Calculated properties

r²SCAN shifted to the HSE06 gap run on monoclinic Ca5MnS6 (space group C2/m) finished: refractive index extrapolated to infinite wavelength = 2.16, electronic dielectric constant = 4.68, real part of the complex refractive index at 589 nm = 2.24, long-wavelength birefringence = 0.002, optical anisotropy Δn (589 nm) = 0.003, Abbe value = 21
GGA-PBE run on chalcopyrite LiInTe2 (space group I-42d) finished: unit cell dimension a = 6.525 Å, unit cell dimension c = 12.806 Å [measured: a = 6.418, c = 12.498 Å (chalcopyrite)]
r²SCAN+rVV10 run on a-Se0.57As0.23Sb0.2 (remark: a learned potential made the glass) finished: gravimetric density = 4.840 g/cm^3, E-modulus = 17.679 GPa, mean coordination number (MCN) = 2.487, bond length (mean) = 2.536 Å, formation energy = -0.100 eV per atom
r²SCAN+SOC run on trigonal ordered Hg0.5Cd0.5Te (space group P3m1), conduction electrons (remark: The undoped crystal's own electrons and holes change the coefficient by 10 μV/K or more up to 10¹⁸ per cm³ at 600 K and up to 10¹⁹ at 900 K, and the second set's often at heavier doping and lower temperature too. Those values hang on the gap, and on giving electrons and holes the same relaxation time. r2SCAN usually makes a gap too narrow. HSE06 gives these bands a gap of 0.34 eV) finished: Seebeck coefficient S at T = 600 K and doping concentration 1e+18 cm⁻³ = -97 μV/K, Seebeck coefficient S at T = 600 K and doping concentration 1e+19 cm⁻³ = -79 μV/K
r²SCAN run on hexagonal Ca10Pt7Ge3 (space group P63/mcm) finished: imaginary part of the interband dielectric function at 0.5 eV = 44, imaginary part of the interband dielectric function at 0.75 eV = 31, imaginary part of the interband dielectric function at 1 eV = 32, imaginary part of the interband dielectric function at 1.25 eV = 33, imaginary part of the interband dielectric function at 1.5 eV = 25, imaginary part of the interband dielectric function at 2 eV = 15
r²SCAN+rVV10 with HSE06 band edges run on Pm-3m ScRh3 (100)/Fm-3m SrTe (100) stack (remark: this method failed a lab check: a barrier's change between two metals on one substrate) finished: n-type SBH = 0.710 eV, p-type SBH = 1.49 eV
r²SCAN run on V2PdN (space group R3m) finished: mean Bader basin volume V_Bader of V = 9.3 Å³, mean Bader basin volume V_Bader of Pd = 18.0 Å³, mean Bader basin volume V_Bader of N = 9.3 Å³
r²SCAN+rVV10 run on monoclinic K2MgNp2Se6 (space group C2/m) finished: mean Bader basin volume V_Bader of K = 22.3 Å³, mean Bader basin volume V_Bader of Mg = 6.5 Å³, mean Bader basin volume V_Bader of Np = 20.2 Å³, mean Bader basin volume V_Bader of Se = 39.1 Å³
r²SCAN run on monoclinic YAu3Al3 (space group P21/m) finished: bulk modulus B_0 = 108 GPa
r²SCAN run on tetragonal Ag2BeSnS4 (space group I-4), at T = 300 K finished: frequency at 50% cumulative lattice thermal conductivity = 29 cm⁻¹, frequency at 90% cumulative lattice thermal conductivity = 87 cm⁻¹
r²SCAN run on Ta4InC3 (space group P63/mmc) finished: indium electric field gradient (V_zz) = -20.8 ×10²¹ V/m², (V_xx − V_yy)/V_zz at the In site = 0.00, In quadrupolar coupling magnitude = 388 MHz, highest nuclear quadrupole resonance frequency of indium = 64.6 MHz
r²SCAN run on tetragonal Ni2RhPtSi2 (space group P4mm) finished: minimum Ni–Si interatomic distance = 2.30 Å, minimum Rh–Si interatomic distance = 2.34 Å, minimum Pt–Si interatomic distance = 2.37 Å
r²SCAN+rVV10 run on CsAcTi2O6 (space group Pm-3m), (110) surface finished: surface energy = 1.10 J/m^2
PET-OMAD-S (machine-learned potential) run on orthorhombic ordered Ba0.5Sr0.5IrGe3 (space group Amm2) finished: polycrystalline shear modulus in the Voigt-Reuss-Hill approximation = 33.49 GPa, VRH Young's modulus = 89.18 GPa, highest Γ-point phonon frequency of the simulation cell = 248.7 cm⁻¹, ΔH_mix relative to BaIrGe3 (I4mm) and SrIrGe3 (I4mm) = 1.915 meV/atom, polycrystalline Poisson's ratio ν (Hill average) = 0.331, longitudinal wave speed c_L in a polycrystal = 3.945 km s⁻¹
r²SCAN+SOC run on monoclinic Ni2MnSe6 (space group C2/m) finished: Ni orbital moment for magnetization along the b axis = 0.002 μ_B
SevenNet-0 (machine-learned potential) run on monoclinic Co2NiSi3P6 (space group C2), +2.4% (010) biaxial strain (remark: doubtful: it relaxed to a cell whose proportions differ from the given one's by over 8%) finished: E_strained − E_unstrained = 8.137 meV/atom, ⟨σ_∥⟩ (tension positive) = 3.603 GPa
r²SCAN run on orthorhombic PrZn2 (space group Imma) finished: imaginary part of the interband dielectric function at 0.5 eV = 46, imaginary part of the interband dielectric function at 0.75 eV = 51, imaginary part of the interband dielectric function at 1 eV = 39, imaginary part of the interband dielectric function at 1.25 eV = 30, imaginary part of the interband dielectric function at 1.5 eV = 23, imaginary part of the interband dielectric function at 2 eV = 18
r²SCAN run on BaSrBi2O6 (space group P21) (remark: without LO-TO splitting) finished: highest-frequency Γ mode without LO–TO splitting = 571 cm⁻¹
HSE run on orthorhombic PtCr2O6 (space group Pnnm) finished: maximum absolute local magnetic moment on Cr (atomic-sphere integration) = 1.86 μ_B
HSE run on tetragonal CaPbN2 (space group I-42d) finished: calculated minimum direct band gap = 1.355 eV
r²SCAN run on monoclinic Y2CrNiSi2C (space group Cm) finished: average volume per atom = 15.9 A^3/atom
r²SCAN+rVV10 run on tetragonal Ba2RhN (space group P4/mmm) finished: worst-axis ρ_0λ = 48.4 ×10⁻¹⁶ Ω m², degree of spin polarization of the current = -8 %
GGA-PBEsol run on monoclinic Fe3CuSb4Te4 (space group Pm) (remark: not the ground state) finished: ΔH_f = 0.25 eV per atom
r²SCAN shifted to the HSE06 gap run on monoclinic Y3ReO8 (space group P21/c) finished: refractive index extrapolated to infinite wavelength = 2.32, electronic dielectric constant = 5.36, real part of the complex refractive index at 589 nm = 2.45, long-wavelength birefringence = 0.042, optical anisotropy Δn (589 nm) = 0.050, Abbe value = 12
r²SCAN+rVV10 run on orthorhombic Na8Bi2Se (space group Immm) finished: a-axis hole effective mass = 0.23 m0, hole effective mass along [010] = 1.5 m0, m*_h,∥c = 6.2 m0
GGA-PBEsol run on In4Al2NAs5 (space group Pm) finished: θ_D^el = 278.1 K
r²SCAN run on cubic Ti3Zn2O (space group P4132) finished: mean Bader charge on titanium atoms = 1.11 e, mean Bader charge on zinc atoms = -0.93 e, mean Bader charge on oxygen atoms = -1.49 e
HSE run on NiCoAs2S2 (space group P21) finished: calculated energy gap for one spin direction = 2.26 eV
r²SCAN+U run on monoclinic Sr8V6O19 (space group C2) finished: pressure derivative of the band gap = -21.6 meV/GPa, calculated band gap volume deformation potential = 3.04 eV, volume scaling exponent of the magnetic moment = 0.28, bulk modulus = 141 GPa
r²SCAN run on K3PtH5 (space group P4/mbm), neutral K vacancy, site 4h at 0.18 0.68 0.5, K-rich finished: formation energy of the unrelaxed defect = 3.73 eV
r²SCAN run on (10-1) monoclinic Sr4Ag2O5 surface (space group C2/m) finished: surface energy = 0.73 J/m^2
optPBE-vdW run on trigonal AlSnTe3 (space group P-31m) finished: wavenumber of the lowest-lying optical phonon at the Brillouin zone centre (negative if imaginary) = 21.38 cm⁻¹